Simulation summary

| crystal | symmetry | functional | result |
|---|---|---|---|
| KBe<sub>2</sub>Br<sub>2</sub>F<sub>3</sub> | P321 | HSE06 | magnetic moment 0.00 μB per atom |
| NiCrVO<sub>5</sub> | C2/c | r2SCAN+U | heat of formation -2.06 eV/atom |
| Cs3Ge3BrCl8 | Amm2 | r2SCAN+rVV10 | magnetic moment 0.00 μB per atom |
| WF<sub>3</sub> | Pm-3m | r2SCAN+U | average volume per atom 17.6 A^3/atom |